Within r2SCAN+rVV10, C18H26CuN4O4 in P-1 is found to have an elastic stiffness constant C$_{44}$ of 6.2 GPa, an elastic stiffness constant C$_{55}$ of 6.4 GPa, an elastic stiffness constant C$_{66}$ of 15.1 GPa, an elastic stiffness constant C$_{14}$ of 5.2 GPa, an elastic stiffness constant C$_{15}$ of -6.4 GPa and an elastic stiffness constant C$_{16}$ of -8.0 GPa. KAsN$_2$ in Fd$\bar{3}$m was studied in PBEsol, where its median of the optical transition energies equals 6.431 eV. the rubidium aluminum hydride RbAlH$_2$ in Pnma was studied in r2SCAN shifted to the HSE06 gap, where its calculated onset energy in excess of the band gap E$_g$ equals 0.00 eV, its photon energy at which the direct absorption coefficient reaches 10 μm⁻¹ equals 2.00 eV and its ideal solar cell efficiency η (thickness L = 0.5 μm, direct absorption) equals 26.9 %. LiAu3Sn4 in P63mc was studied in r2SCAN, where its calculated E$_g$ equals 0.00 eV. Within r2SCAN+U, monoclinic double perovskite Lu$_2$NiMnO$_6$ is found to have a magnetic Curie temperature of 87 K, a magnetic transition temperature (MFA) of 126 K, a Curie–Weiss θ of 119 K, a magnon bandwidth W of 56 meV, a spin-wave stiffness of 51 meV Å² and an exchange stiffness parameter of 0.97 pJ/m. When Lu2NiMnO6 (P21/c) is measured, the Curie temperature is 45 K. InGa7Sb8 in F-43m (at 300 K) was studied in r2SCAN+rVV10, where its third-order anharmonic force in classically sampled thermal configurations as a percent of the harmonic force equals 18 and its 100 × τ$_{4ph}$⁻¹/τ$_{total}$⁻¹ for heat-carrying modes equals 17. Within r2SCAN+rVV10, the P4/nmm TaMoN(001)/P6$_3$mc CdSe(10$\bar{1}$0) interface is found to have a d$_{min}$ (film–substrate) of 2.53 Å and an interface dipole potential step ΔV of -1.99 eV. Within SevenNet-l3i5 (machine-learned potential), Fe$_3$PtNi$_2$ intermetallic in P3m1 is found to have a bulk modulus K of 204 GPa. Within r2SCAN with HSE06 band edges, Tb at the Zn position in zinc beryllium telluride ZnBe$_3$Te$_4$ in P$\bar{4}$3m is found to have a zero-phonon line for hole capture in charge state 0 of 1.78 eV, a relaxation energy for hole capture in charge state 0 of 0.19 eV, a mean energy of the phonons coupled to hole capture by a centre of charge 0 of 42 meV, an emission maximum assuming radiative hole capture by a center of charge 0 of 1.59 eV and a free-to-bound emission linewidth at 300 K (hole capture in charge state 0) of 0.26 eV. Tm at the Cu position in P-phase Cu$_2$MoS$_4$ (at the chemical potential limit most favorable to the defect) was studied in r2SCAN+rVV10 with HSE06 band edges (remark: further charges may be stable), where its E$_{form}$ at the VBM (q = +2) equals 1.59 eV, its E$_{form}$ at the VBM (q = +1) equals 2.25 eV and its E$_{form}$ at the VBM (q = 0) equals 3.71 eV. The (001) face of copper tantalum oxide CuTa$_2$O$_6$ in P$\bar{1}$ (11.9 Å thick layer) was studied in HSE06 (remark: not the ground state), where its average nearest-neighbor distance ⟨d$_{NN}$⟩ equals 1.857 Å, its slab thickness d between the centres of the outermost atoms equals 11.73 Å and its separation of the closest pair of atoms equals 1.775 Å. C14N2H6SeS in P1 (at 3 GPa) was studied in ωB97X, where its calculated direct band gap equals 6.745 eV. Sc$_5$Sn$_3$ intermetallic in P6$_3$/mcm was studied in r2SCAN, where its imaginary part of the interband dielectric function at 0.5 eV equals 27, its imaginary part of the interband dielectric function at 0.75 eV equals 21, its imaginary part of the interband dielectric function at 1 eV equals 20, its imaginary part of the interband dielectric function at 1.25 eV equals 22, its imaginary part of the interband dielectric function at 1.5 eV equals 28 and its imaginary part of the interband dielectric function at 2 eV equals 20. Within r2SCAN+rVV10 shifted to the HSE06 gap, the potassium mercury tin selenide K$_2$HgSnSe$_4$ in I$\bar{4}$2m is found to have a calculated onset energy in excess of the band gap E$_g$ of 0.06 eV, a photon energy at which the direct absorption coefficient reaches 10 μm⁻¹ of 2.86 eV, an optical absorption coefficient for vertical transitions at a wavelength of 589 nm of 0.00 per μm and an ideal solar cell efficiency η (thickness L = 0.5 μm, direct absorption) of 11.9 %. Within r2SCAN, the scandium cobalt ruthenium silicide ScCoRuSi in F$\bar{4}$3m is found to have an average Bader charge of Sc of 1.46 e, an average Bader charge of Co of -0.43 e, an average Bader charge of Ru of -1.04 e and an average Bader charge of Si of 0.01 e. Within DD-RSH-CAM, Cl at an interstitial site in zinc-blende GaAs is found to have a charge-state transition level (1-/1+) referenced to the VBM of 1.06 eV and a charge-state transition level (1-/1+) under the CBM of 0.46 eV. N at the O position in MgMoO$_4$·H$_2$O in P$\bar{1}$ (lattice site 2i, frac. coords [0.41, 0.03, 0.22]) was studied in r2SCAN with HSE06 band edges, where its charge-state transition level (1-/1+) referenced to the VBM equals 2.84 eV and its charge-state transition level (1-/1+) under the CBM equals 2.85 eV. Cu$_2$Al$_2$TeSe$_3$ in C2 (600 K) was studied in r2SCAN, where its median mean free path (MFP) of heat-conducting phonons equals 66 nm, its median velocity of the phonons responsible for heat conduction equals 2.5 km/s and its median lifetime of heat-carrying phonons equals 28 ps. the P4/mmm CoPt(100)/Pm$\bar{3}$m HfRu(110) interface was studied in r2SCAN+rVV10, where its ideal work of separation equals 4.89 J/m2, its d$_{min}$ (film–substrate) equals 2.62 Å and its contact potential V$_c$ equals 0.24 eV. the scandium zirconium nitride ScZr$_2$N$_2$ in R$\bar{3}$m was studied in r2SCAN, where its shear modulus equals 105 GPa and its E-modulus equals 262 GPa. SiB$_4$O$_8$ in Pba2 was studied in r2SCAN, where its magnetization M equals 0.00 Bohr magnetons per atom. Within HSE06, a complex of a substitutional N atom and a substitutional B atom in diamond-cubic Ge is found to have an E$_{bind}$ (Fermi energy at the valence band edge, positive = bound) of 0.07 eV, an E$_{bind}$ (Fermi energy at mid-gap, positive = bound) of 0.00 eV, an E$_{bind}$ (Fermi energy at the conduction band edge, positive = bound) of -0.41 eV and an E$_{bind}$ (neutral defects, positive = bound) of 0.37 eV. Si$_2$Te$_3$ in P6$_3$/mmc was studied in vdW-DF-cx, where its volume per atom equals 25.9 Å³/atom. Within r2SCAN, Ra$_2$PuO$_2$(PO$_4$)$_2$ in C2/m is found to have a Pu spin moment magnitude (with SOC) of 1.56 μB and a total spin moment M$_{spin}$ with spin–orbit coupling (SOC) of 1.92 μB per formula unit. Within r2SCAN with spin–orbit coupling, electron carriers in Lu$_3$BC$_3$ in Cmcm (remark: The undoped crystal's own electrons and holes change the coefficient by 10 μV/K or more up to 10²¹ per cm³ at 300 K, up to 10²¹ at 600 K and up to 10²¹ at 900 K, and the second set's often at heavier doping and lower temperature too. Those values hang on the overlap, and on giving electrons and holes the same relaxation time. r2SCAN can close a real gap) is found to have a Seebeck coefficient α for a doping density of 1e+18/cm³ at 300 K of -4 μV/K, a Seebeck coefficient α for a doping density of 1e+20/cm³ at 300 K of -5 μV/K and a Seebeck coefficient α for a doping density of 1e+21/cm³ at 300 K of -4 μV/K. NaSeO$_2$Br in P2$_1$/m was studied in r2SCAN, where its hole effective mass along b equals 0.70 m_0 and its hole effective mass m$_h$* at 4° from [001] equals 4.6 m_0. Within r2SCAN, NaLiAu2Pb2Te4 in P2 (-3% uniaxial strain along [100]) is found to have a frequency of the lowest Γ-point optical mode (negative values denote imaginary frequencies) of 17.44 1/cm. Within r2SCAN+rVV10, CaGaSb in Pnma is found to have an average Bader charge of Ca of 1.39 e, an average Bader charge of Ga of -0.25 e and an average Bader charge of Sb of -1.14 e. Sn4Te3S in P2/c was studied in r2SCAN+rVV10, where its volume per atom equals 30.5 Å³/atom. Within r2SCAN, the strontium lanthanum palladium silicide SrLaPd$_4$Si$_4$ in P4/mmm is found to have an average volume of strontium atoms by Bader partitioning of 17.1 Å3, an average volume of lanthanum atoms by Bader partitioning of 20.6 Å3, an average volume of palladium atoms by Bader partitioning of 19.7 Å3 and an average volume of silicon atoms by Bader partitioning of 16.8 Å3. Rb3NaF4 in I4/mmm was studied in r2SCAN, where its E$_{hull}$ equals 67 meV/atom, its E$_{coh}$ per atom equals 3.68 eV atom⁻¹ and its theoretical density equals 3.65 g/cm3. Within r2SCAN+rVV10, ordered BaTe$_{0.2}$Se$_{0.8}$ in Immm is found to have an elastic stiffness constant C$_{44}$ of 14.8 GPa, an elastic stiffness constant C$_{55}$ of 39.3 GPa and an elastic stiffness constant C$_{66}$ of 15.0 GPa.